ordered LaAu2Ga0.5Al1.5 (P-4m2, no. 115) / r²SCAN / energy above hull 8 meV/atom / cohesive energy 4.33 eV/atom / states at Fermi level 0.52 per eV per atom / unenhanced Sommerfeld coefficient 6.20 mJ/(mol K²) / density 9.71 g/cm³ / formation energy with spin-orbit coupling -0.842 eV/atom
Sr2LaN2 (R-3m, no. 166) / r²SCAN+rVV10 / energy above hull 12 meV/atom / cohesive energy 4.60 eV/atom / states at Fermi level 0.17 per eV per atom / unenhanced Sommerfeld coefficient 2.00 mJ/(mol K²) / density 4.59 g/cm³
VFe2Zn (Fm-3m, no. 225) / r²SCAN / energy above hull 146 meV/atom / cohesive energy 3.83 eV/atom / states at Fermi level 1.25 per eV per atom / unenhanced Sommerfeld coefficient 11.76 mJ/(mol K²) / density 7.47 g/cm³
YTiSb (P4/nmm, no. 129) / r²SCAN / energy above hull 52 meV/atom / cohesive energy 4.66 eV/atom / states at Fermi level 0.62 per eV per atom / unenhanced Sommerfeld coefficient 4.35 mJ/(mol K²) / density 6.11 g/cm³ / formation energy with spin-orbit coupling -0.880 eV/atom
CaPt2 (P63/mmc, no. 194) / r²SCAN / energy above hull 62 meV/atom / cohesive energy 5.44 eV/atom / states at Fermi level 0.46 per eV per atom / unenhanced Sommerfeld coefficient 3.27 mJ/(mol K²) / density 12.71 g/cm³ / formation energy with spin-orbit coupling -0.936 eV/atom
Ca2RhN2 (I4/mmm, no. 139) / r²SCAN / energy above hull 55 meV/atom / cohesive energy 4.56 eV/atom / states at Fermi level 0.56 per eV per atom / unenhanced Sommerfeld coefficient 6.55 mJ/(mol K²) / density 4.43 g/cm³
Ba2Mg3AuSn4 (P-4m2) / r²SCAN / energy above hull 84 meV/atom / cohesive energy 3.10 eV/atom / states at Fermi level 0.32 per eV per atom / unenhanced Sommerfeld coefficient 7.4 mJ/(mol K²) / density 5.99 g/cm³ / formation energy with spin-orbit coupling -0.539 eV/atom
MnPd4 (I4/m, no. 87) / r²SCAN / energy above hull 9 meV/atom / cohesive energy 4.22 eV/atom / states at Fermi level 0.97 per eV per atom / unenhanced Sommerfeld coefficient 11.40 mJ/(mol K²) / density 10.71 g/cm³
ThPtAs (P3m1) / r²SCAN / energy above hull 0.0 meV/atom / cohesive energy 6.20 eV/atom / states at Fermi level 0.61 per eV per atom / unenhanced Sommerfeld coefficient 4.32 mJ/(mol K²) / density 12.76 g/cm³ / formation energy with spin-orbit coupling -1.358 eV/atom
BiScOsO6 (P-31c, no. 163) / r²SCAN / energy above hull 46 meV/atom / cohesive energy 5.39 eV/atom / states at Fermi level 0.39 per eV per atom / unenhanced Sommerfeld coefficient 8.37 mJ/(mol K²) / density 7.62 g/cm³ / formation energy with spin-orbit coupling -1.837 eV/atom
Ta2Cr (I4/mmm, no. 139) / r²SCAN / energy above hull 67 meV/atom / cohesive energy 6.41 eV/atom / states at Fermi level 0.87 per eV per atom / unenhanced Sommerfeld coefficient 6.12 mJ/(mol K²) / density 14.44 g/cm³ / formation energy with spin-orbit coupling 0.051 eV/atom
Hf4PdGa3 (Pmm2) / r²SCAN / energy above hull 52 meV/atom / cohesive energy 5.33 eV/atom / states at Fermi level 0.58 per eV per atom / unenhanced Sommerfeld coefficient 10.96 mJ/(mol K²) / density 11.48 g/cm³ / formation energy with spin-orbit coupling -0.573 eV/atom